Calculated properties

Within r2SCAN+rVV10, NaSnN (No. 186) is found to have a calculated E_g^dir (with SOC) of 1.78 eV.

Within r2SCAN+rVV10, BaAg2ThBr8 (No. 2) is found to have a calculated E_g^dir (with SOC) of 3.00 eV.

Within r2SCAN+rVV10, Ba2Si2Te5 (No. 33) is found to have a calculated E_g^dir (with SOC) of 1.58 eV.

Within r2SCAN+rVV10, Ba4BiTe2Cl (No. 139) is found to have a calculated E_g^dir (with SOC) of 0.29 eV.

Within r2SCAN+rVV10, PbIn2Br8 (No. 15) is found to have a calculated E_g^dir (with SOC) of 2.92 eV.

Within r2SCAN+rVV10, Ga2AlTe3 (No. 12) is found to have a calculated E_g^dir (with SOC) of 1.54 eV.

TlSbB2O6 (No. 9) was studied in r2SCAN, where its calculated E_g^dir (with SOC) equals 3.80 eV.

Within r2SCAN, CaHfTeO6 (No. 163) is found to have a calculated E_g^dir (with SOC) of 3.88 eV.

Within r2SCAN+rVV10, CsK2Ag3Bi2 (No. 166) is found to have a calculated E_g^dir (with SOC) of 0.87 eV.

Ba2TeBr2 (No. 164) was studied in r2SCAN+rVV10, where its calculated E_g^dir (with SOC) equals 3.21 eV.

Within r2SCAN+rVV10, Na2CaMgBi2 (No. 26) is found to have a calculated E_g^dir (with SOC) of 0.17 eV.

Within r2SCAN, KTe2O6 (C2/m) is found to have a calculated E_g^dir (with SOC) of 1.85 eV.

C15H10Br2ClHgN3O (No. 2) was studied in r2SCAN+rVV10, where its calculated E_g^dir (with SOC) equals 2.12 eV.

Ag2SnSe2S (Cmc21) was studied in r2SCAN+rVV10, where its calculated E_g^dir (with SOC) equals 0.29 eV.

BaMgHgF6 (Imma) was studied in r2SCAN, where its calculated E_g^dir (with SOC) equals 3.25 eV.

KNa2Tl3F6 (No. 12) was studied in r2SCAN, where its calculated E_g^dir (with SOC) equals 3.10 eV.